DFT results

Compound	Space group	Theory	Volume of the conventional unit cell (Z = 1) [Å³]
Ta2Si3C5	P3m1	MACE-MPA-0 (machine-learned potential)	120.8